Q: What does r²SCAN give for NiHfP (space group P-6m2, no. 187)?
A: The net magnetic moment is 0.00 μB/formula unit.

Q: What does GGA-PBE give for Mn3CuKS4 (space group Ima2, no. 46)?
A: The total spin moment is 0.00 μB per formula unit.

Task: estimate the HSE result for α-V2Mg2O7 (space group P21/c, no. 14).
Answer: total spin moment 0.00 μB per formula unit

Task: estimate the r²SCAN+U result for Co2(OH)3Cl (space group C2/m).
Answer: magnetic moment 3.00 μB/formula unit

Q: What does r²SCAN+U give for SnCrGeO6 (space group P42nm, no. 102)?
A: The magnetic moment is 2.00 μB per formula unit.

Task: estimate the PBEsol+SOC result for Ga3PtFe2U3 (space group P-6, no. 174) (remark: another spin order may be lower).
Answer: net magnetic moment 2.16 μB/formula unit

Task: estimate the DFT-LDA result for GaInCu2Co2 (space group P-6m2, no. 187) (remark: another spin order may be lower).
Answer: total magnetic moment 1.79 μB per formula unit

Task: estimate the r²SCAN+rVV10 result for TaMgLiO3 (space group Imm2, no. 44).
Answer: magnetic moment 0.00 μB per formula unit

Q: What does r²SCAN give for Ru2TcSi2 (space group I4mm, no. 107)?
A: The magnetic moment is 0.00 μB per formula unit.

Task: estimate the GGA-PBEsol result for SnMnAg2S4 (space group I-42m, no. 121) (remark: other calculations of this phase find no net moment).
Answer: net moment per formula unit 4.93 μB

Task: estimate the vdW-DF-cx result for ZnCo2Fe (space group Fm-3m, no. 225).
Answer: net magnetic moment 4.72 μB per formula unit

Task: estimate the r²SCAN result for L12 Zn3Ti (space group Pm-3m, no. 221).
Answer: total magnetic moment per formula unit 0.00 μB